Simulation summary

According to DFT-PBEsol, Ga3AlBSb5 [Imm2] has a conventional cell volume (20 atoms) of 528.0 Å³.